Calculated properties

Calculations on Mg4TeO7 (space group R3, No. 146) with rMS-RPBEl yield a unit-cell volume (hexagonal axes, 36 atoms) of 462.3 Å³ and a volume per atom of 12.84 Å³.
With PET-OMat-S (machine-learned potential), we obtain for K2Na2Zn3CdBi2Sb2 (space group Cm, No. 8) a conventional cell volume of 740.2 Å³, a number of formula units Z of 2 and a volume per atom of 30.84 Å³.
With r²SCAN, we obtain for NbO(PO4) (space group Pna2_1, No. 33) a cell volume V (Z = 8) of 907.2 Å³.
With PBEsol, we obtain for CaMoO4 (space group P2/c, No. 13) a unit-cell volume (Z = 2) of 151.3 Å³.
With PBEsol, we obtain for RuNiAl2 (space group P4/mmm) a conventional cell volume of 50.11 Å³ and a number of formula units Z of 1.
Calculations on NaNiVO4 (space group R-3) with r²SCAN+U yield a unit cell volume (hexagonal axes, 42 atoms) of 566.6 Å³.
With r²SCAN, we obtain for Na4MgGe2Se6 (space group C2, No. 5) a unit cell volume of 630.5 Å³, a number of formula units Z of 2 and a volume per atom of 24.25 Å³.
Calculations on Mg2TiVIr2Zn2 (space group P-4m2) with PBEsol yield a volume of the unit cell of 115.9 Å³ and a number of formula units Z of 1.
Calculations on SiB6 (space group Pm-3m, No. 221) with AM05 yield a volume of the unit cell of 69.44 Å³, a number of formula units Z of 1 and a volume per atom of 9.920 Å³.
Calculations on SrPb3Se4 (space group Cmmm, No. 65) with PBEsol yield a volume of the conventional unit cell (Z = 2) of 462.3 Å³.
With SevenNet-l3i5+D3(BJ) (machine-learned potential), we obtain for H2P2ZrO6 (space group P-3m1, No. 164) a volume of the conventional unit cell of 143.5 Å³ and a number of atoms in the cell of 11.
Calculations on BaCaZrSnO6 (space group F-43m, No. 216) with PBEsol yield a volume of the unit cell (40 atoms) of 557.1 Å³.
With r²SCAN, we obtain for ScBe2 (space group Fd-3m) a volume of the conventional unit cell (Z = 8) of 309.1 Å³.
Calculations on AgAl3 (space group P63/mmc) with PET-OMat-S (machine-learned potential) yield a cell volume (8 atoms) of 147.7 Å³.
Calculations on HfTiAs (space group I4/mmm, No. 139) with r²SCAN yield a volume of the conventional unit cell of 206.9 Å³ and a number of atoms in the cell of 12.
With BEEF-vdW, we obtain for Cu3Sn (space group P6_3/mmc, No. 194) a conventional cell volume (8 atoms) of 120.1 Å³ and a volume per atom of 15.01 Å³.